| Crystal | Space group | Theory | Lattice thermal conductivity κa at room temperature from r2SCAN BTE calculations [W/(m·K)] | b-axis lattice thermal conductivity at room temperature from the Boltzmann transport equation with r2SCAN [W/(m·K)] | c-axis lattice thermal conductivity at room temperature from the Boltzmann transport equation with r2SCAN [W/(m·K)] | Thermal-conductivity-weighted median phonon mean free path at room temperature from r2SCAN BTE calculations [nm] | Isotopically pure average lattice thermal conductivity at room temperature (r2SCAN, BTE) [W/(m·K)] | Four-phonon contribution to the total scattering rate of heat-carrying phonons at room temperature (BTE, r2SCAN) [%] |
|---|---|---|---|---|---|---|---|---|
| Zn2SiS4 | I-42m | r2SCAN | 11.87 | 11.87 | 16.41 | 178.9 | 13.93 | 10.1 |